Calculations on Sr2GeN2 in Cmce with r2SCAN + spin-orbit coupling (remark: The undoped crystal's own electrons and holes change the coefficient by 10 μV/K or more up to 10²⁰ per cm³ at 300 K, up to 10²⁰ at 600 K and up to 10²⁰ at 900 K, and the second set's often at heavier doping and lower temperature too. Those values, of which some even have their sign reversed, hang on the overlap, and on giving electrons and holes the same relaxation time. r2SCAN can close a real gap. HSE06 gives these bands a gap of 0.01 eV) yield a thermoelectric power of the undoped crystal parallel to the c axis at 600 K of -11 μV K⁻¹ and a thermoelectric power of the undoped crystal parallel to the c axis at 900 K of -10 μV K⁻¹.

Calculations on rhombohedral C9H18AgClN6S3 in #161 with r2SCAN+rVV10 yield a volume per atom of 9.8 Å^3/atom.

With r²SCAN, we obtain for hexagonal Gd3FeAlS7 in #173 a Gd-projected ⟨ω_ph⟩ of 97 cm⁻¹, a Fe-projected ⟨ω_ph⟩ of 135 cm⁻¹, an Al-projected ⟨ω_ph⟩ of 341 cm⁻¹ and a S-projected ⟨ω_ph⟩ of 239 cm⁻¹.

Calculations on orthorhombic Sr2AuNpS5 in #36 with r²SCAN yield a mean Bader charge on strontium atoms of 1.56 e, a mean Bader charge on gold atoms of 0.15 e, a mean Bader charge on neptunium atoms of 2.02 e and a mean Bader charge on sulfur atoms of -1.06 e.

With r²SCAN, we obtain for rhombohedral Ba2NiCuIn6 in #166 a free-carrier plasma energy without interband screening of 2.99 eV, a lowest bare plasma energy over all polarisations of 2.82 eV, a lowest-energy plasmon of 10.50 eV, a plasmonic quality factor −ε_1/ε_2 at 633 nm of 0.63, a solar-weighted absorptance of an optically thick sample of 34 % and a T_lum (film thickness 10 nm) of 22 %.

With r²SCAN, we obtain for monoclinic Ba2Ag2Zn in #12 a σ_abs/V for a small spherical nanoparticle in water at λ = 400–700 nm of 40 μm²/μm³ and a σ_abs/V for a small spherical nanoparticle in water at λ = 700–1350 nm of 6.1 μm²/μm³.

With r²SCAN, we obtain for monoclinic La2GaN3 in #15 (at 600 kelvin) a median free path ℓ of the phonons that carry heat of 13 nm, a κ-weighted median phonon speed of 2.8 km s⁻¹ and a median relaxation time τ of the heat carriers of 3.4 ps.

Calculations on monoclinic C4H18B12 in #15 with r2SCAN+rVV10 yield an elastic tensor component C44 of 3.6 GPa, an elastic tensor component C55 of 7.4 GPa, an elastic tensor component C66 of 1.6 GPa, an elastic tensor component C15 of 3.9 GPa, an elastic tensor component C25 of -3.1 GPa and an elastic tensor component C35 of -0.9 GPa.

With HSE, we obtain for orthorhombic Y2HfO5 in #62 a calculated bandgap of 4.71 eV.

With r2SCAN+U, we obtain for triclinic Ca2Ti5O9 in #2 a modulus of elasticity in shear of 90 GPa and an E-modulus of 229 GPa.

With r²SCAN, we obtain for YAg4In in F-43m a number of 4d electrons per yttrium atom in filled states of 2.1, a barycentre of the filled part of the Y 4d band referenced to the Fermi energy of -2.54 eV, a number of 4d electrons per silver atom in filled states of 9.8, a barycentre of the filled part of the Ag 4d band referenced to the Fermi energy of -5.02 eV, a number of 5s electrons per indium atom in filled states of 1.3 and a barycentre of the filled part of the In 5s band referenced to the Fermi energy of -5.63 eV.

With HSE06 + spin-orbit coupling, we obtain for hole transport in rhombohedral LaAg3S3 in #148 a maximum PF/τ at room temperature of 22 ×10¹⁰ W/(m K² s), a maximum PF/τ at 600 K of 40 ×10¹⁰ W/(m K² s) and a maximum PF/τ at 900 K of 44 ×10¹⁰ W/(m K² s).

Calculations on CaYbAsCl in R3m with r2SCAN+rVV10 yield a calcium electric field gradient (V_zz) of 1.64 ×10²¹ V/m², a Ca-site field-gradient asymmetry parameter of 0.00, a size of the Ca NMR quadrupolar coupling C_Q of 1.61 MHz, a maximum calcium nuclear quadrupole resonance (NQR) frequency of 0.346 MHz, an arsenic electric field gradient (V_zz) of 4.55 ×10²¹ V/m² and an As-site field-gradient asymmetry parameter of 0.00.

With r²SCAN, we obtain for orthorhombic ordered SnAs0.5P0.5 in #38 a ρ × λ (worst axis) of 78.4 ×10⁻¹⁶ Ω m².

Calculations on NbPt2Cu in P4/mmm with r²SCAN yield a λ at the reflectance dip of 420 nm and a R at the reflectance dip of 53 %.

With AM05, we obtain for tetragonal SrMgZn in #129 a volume per atom of 27.6 Å^3/atom.

With r2SCAN+rVV10, we obtain for Ba5AuAs in P21/m an elastic tensor component C11 of 21.5 GPa, an elastic tensor component C12 of 6.3 GPa, an elastic tensor component C13 of 7.8 GPa, an elastic tensor component C22 of 31.2 GPa, an elastic tensor component C23 of 7.9 GPa and an elastic tensor component C33 of 10.9 GPa.

Calculations on Mg7Ga2 in P-31m with r²SCAN yield a Ga 4s PDOS at E_F (states/eV/Ga atom) of 0.077 and a Ga 4p PDOS at E_F (states/eV/Ga atom) of 0.42.

Calculations on monoclinic CsU2(PO4)3 in #14 with r2SCAN+U yield a hole effective mass along a of 16 m0.

Calculations on perovskite SrMoO3 in #221 with r²SCAN yield a net magnetization of 0.00 μB/atom.

With r²SCAN, we obtain for LiAgGa2Se4 in I-4 a B/G ratio of 2.48, a v_l of 3.85 km s⁻¹, a shear-wave speed c_s of 1.97 km s⁻¹, an average speed of sound of 2.21 km s⁻¹, a Debye temperature of 227 K and a κ_ph,min of 0.52 W/(m·K).

With r2SCAN+rVV10, we obtain for triclinic SbH3SO4F6 in #2 an elastic tensor component C24 of -1.4 GPa, an elastic tensor component C25 of -1.6 GPa, an elastic tensor component C26 of 1.9 GPa, an elastic tensor component C34 of -0.3 GPa, an elastic tensor component C35 of -0.3 GPa and an elastic tensor component C36 of 2.7 GPa.

With r2SCAN+rVV10, we obtain for monoclinic Sr2Ru3O10(100) deposited on bcc W(110) a W_sep of 3.31 J/m2, a minimum interfacial distance of 1.85 Å and a work function difference (film minus the substrate) of -0.887 eV.

With r2SCAN shifted to the HSE06 gap, we obtain for monoclinic Dy2Te4O11 in #15 (remark: 4f levels left out) an E_onset (direct absorption, α = 1/μm) of 4.74 eV, a calculated onset–gap separation (E_onset − E_gap) of 0.12 eV, an E_onset (direct absorption, α = 10/μm) of 4.85 eV, a direct-transition absorption coefficient α(589 nm) of 0.00 per μm and an ideal solar cell efficiency for a 0.5 μm thick absorber with direct absorption only of 0.0 %.